the study of adsorption in HSE06 (starting from r2SCAN+rVV10's structures) gives a BaSi2-type strontium digermanide(210) slab an oxygen adsorption energy calculated with the HSE06 hybrid functional of -0.14 eV, a sulfur adsorption energy calculated with the HSE06 hybrid functional of -0.90 eV and a ΔΔE_ads(O − S) from HSE06 hybrid DFT of 0.76 eV.